VPt6Al (#123); r2SCAN; electronic density of states at the Fermi level N(E_F) 0.61 per eV per atom